First-principles data

compound  space group  case  functional  remark  result
Ti₂HfN₂  No. 71  Oᵢ defect  r2SCAN  -  binding energy of one added O atom 4.59 eV; volume that one added O atom takes up -1.0 Å³; change of the cell's net moment with one O atom added 0.00 μB
Zr₄SiC₃  No. 194  Oᵢ defect  r2SCAN  with the framework broken  binding energy of one added O atom 3.61 eV